Calculated properties

Calculations on monoclinic ZrNF [P2₁/c] (temperature: 600, carriers: holes, doping: 19) with AMSET, without screening, in r2SCAN with spin-orbit coupling yield an AMSET hole drift mobility at T = 600 K of 6 cm2/V·s, a p-type Seebeck coefficient S (10¹⁹ cm⁻³, 600 K, AMSET) of 531 μV K⁻¹ and an AMSET-calculated p-type power factor maximized over carrier concentration at 600 K of 14.7 μW/(cm K²).

Calculations on La2Ni3In5 [Cmc21] with r²SCAN yield an intraband plasma frequency of 2.68 eV, a Fermi-surface rms average of vF of 3.06 ×10⁵ m/s, a ρλ of 22.6 ×10⁻¹⁶ Ω m², a plasma frequency along the direction where it is lowest of 1.88 eV, a maximum Drude plasma frequency of 3.78 eV and a ρλ along the most favorable axis of 12.0 ×10⁻¹⁶ Ω m².

With r2SCAN+D4, we obtain for mullite-type BiMn₂O₅ a spin moment at the Mn site of 3.17 μ_B.

With r²SCAN, we obtain for monoclinic MgPdZnGa₂ [P2₁/m] a D_calc of 6.62 g cm⁻³.

Calculations on monoclinic Rb₂(OH)Br [P2₁/m] with r2SCAN+rVV10 yield an abs(CQ) for H of 0.316 MHz, a max. NQR freq. (H) of 0.238 MHz, an electric field gradient (EFG) Vzz at bromine nuclei of -1.75 ×10²¹ V/m², an EFG asymmetry (Br) of 0.16, an abs(CQ) for Br of 13.0 MHz and a max. NQR freq. (Br) of 6.55 MHz.

With r²SCAN, we obtain for rhombohedral Na₃Cr₃TaSe₈ [R-3m] a charge-current spin polarization Pj of 100 %.

Calculations on orthorhombic Cs₂Se [Pnma] with r2SCAN+rVV10 and r2SCAN yield a dimensionless Fröhlich coupling strength for electrons of 2.40, a polaron binding energy E_pol (electron) of 37 meV, an effective mass of the electron polaron of 0.48 mₑ and a ⟨ħω_LO⟩ of 15 meV.

With r2SCAN+U and HSE06, we obtain for tetragonal ZnFe₂F₆ [P4₂/mnm] a static dielectric constant ε0 of 7.0.

With r²SCAN, we obtain for hexagonal Mg₂ZnBN₃ [P6₃/mmc] a √⟨u²⟩ per Cartesian component for Mg at 0 K of 0.051 Å, a √⟨u²⟩ per Cartesian component for Zn at 0 K of 0.042 Å, a √⟨u²⟩ per Cartesian component for B at 0 K of 0.058 Å and a √⟨u²⟩ per Cartesian component for N at 0 K of 0.056 Å.

With r²SCAN, we obtain for hexagonal SrCu₂Al₃ [P6/mmm] a 11 component of the elastic stiffness tensor in Voigt notation of 151 GPa, a 12 component of the elastic stiffness tensor in Voigt notation of 40.9 GPa, a 13 component of the elastic stiffness tensor in Voigt notation of 46.9 GPa, a 33 component of the elastic stiffness tensor in Voigt notation of 180 GPa and a 44 component of the elastic stiffness tensor in Voigt notation of 70.1 GPa.

With PBEsol, we obtain for Sc2GeC [P63/mmc] a D_calc of 4.463 g cm⁻³, an average distance from each atom to its closest neighbor of 2.429 Å, an a of 3.281 Å, a c-axis lattice parameter of 13.93 Å and a mean distance between the carbon site and the 6 closest atoms of 2.257 Å.

With HSE06, we obtain for trigonal LaLuAl₂O₆ [P-3m1] an a of 3.552 Å, a c-axis lattice parameter of 11.34 Å, a D_calc of 6.216 g cm⁻³, an average distance from each atom to its closest neighbor of 1.938 Å, a shortest La–neighbor distance in the first coordination shell of 2.356 Å and a first-shell La bond distance (max.) of 2.356 Å.

Calculations on orthorhombic Ba₂In₅Sn₃ [Ibam] with r²SCAN yield an intraband plasma frequency of 4.24 eV, a Fermi-surface rms average of vF of 7.99 ×10⁵ m/s, a ρλ of 23.3 ×10⁻¹⁶ Ω m², a plasma frequency along the direction where it is lowest of 1.92 eV, a maximum Drude plasma frequency of 5.18 eV and a ρλ along the most favorable axis of 16.0 ×10⁻¹⁶ Ω m².

With r²SCAN, we obtain for monoclinic Y₂Co₂Ga₃ [C2/m] a ΔEf of -0.45 eV per atom.

With Slack's formula on r2SCAN's elastic constants, we obtain for tetragonal ZnMnS₂ [P-4m2] a κ_lat at 300 K from Slack's equation of 3.9 W/m·K.

Calculations on free carriers (electrons) in monoclinic Sr(IO₃)₂·H₂O [C2/c] with r2SCAN + spin-orbit coupling yield an absolute Seebeck coefficient S(T = 900 K) at doping level N = 1e+18 cm⁻³ of -729 μV K⁻¹, an absolute Seebeck coefficient S(T = 900 K) at doping level N = 1e+19 cm⁻³ of -531 μV K⁻¹, an absolute Seebeck coefficient S(T = 900 K) at doping level N = 1e+20 cm⁻³ of -334 μV K⁻¹ and an absolute Seebeck coefficient S(T = 900 K) at doping level N = 1e+21 cm⁻³ of -144 μV K⁻¹.

Calculations on Ta–La–O glass (20.4 at.% Ta, 11.5 at.% La and 68.2 at.% O) with r2SCAN+rVV10 (remark: a learned potential made the glass) yield a mean Born charge of La of 4.40 e, a mean Born charge of O of -2.40 e and a mean Born charge of Ta of 5.56 e.

With HSE06, we obtain for triclinic Li₂HPS₄ [P1] (remark: doubtful: two programs disagree under PBEsol) an a of 5.385 Å, a cell length b of 5.493 Å, a shortest H–neighbor distance in the first coordination shell of 1.348 Å and a first-shell H bond distance (max.) of 1.348 Å.

Calculations on N on B's site in Ba2BN2F [Pnma] with HSE06 (remark: further charges may be stable) yield a (2+/0) CTL above the VBM of 1.54 eV, a (2+/0) CTL below the CBM of 2.16 eV, a (0/1-) CTL above the VBM of 3.18 eV, a (0/1-) CTL below the CBM of 0.51 eV, a (1-/2-) CTL above the VBM of 3.49 eV and a (1-/2-) CTL below the CBM of 0.20 eV.

Calculations on orthorhombic AsF₃ [Ama2] with optB88-vdW yield a calculated lowest direct bandgap of 5.578 eV.

With r2SCAN+rVV10 with HSE06 band edges, we obtain for a substitutional cobalt impurity at the copper site (Co_Cu) in monoclinic Cu₂HgSiTe₃S [Cm] (remark: further charges may be stable) a zero-phonon line for electron capture in charge state +1 of 0.42 eV, a structural relaxation energy after a defect of charge +1 captures an electron of 0.17 eV, an average phonon energy for electron capture in charge state +1 of 21 meV, a lower bound on the Huang–Rhys factor S for electron capture in charge state +1 of 8.1, a classical nonradiative multiphonon (NMP) barrier for electron capture in charge state +1 of 0.09 eV and a PL peak position for radiative electron capture by the +1 charge state of 0.24 eV.

With r²SCAN, we obtain for La2Ni3RuSn4 [P-4m2] a NN Ni–Sn separation of 2.54 Å, a NN Ru–Sn separation of 2.61 Å and a NN La–Sn separation of 3.36 Å.

Calculations on MnAlO3 [P-1] with r2SCAN+U yield a volume per atom of 9.4 Å^3/atom.

With vdW-DF-C09, we obtain for hexagonal RbY₂TlSe₄ [P-6m2] a reciprocal of the direction-averaged inverse hole effective mass of 0.641 mₑ.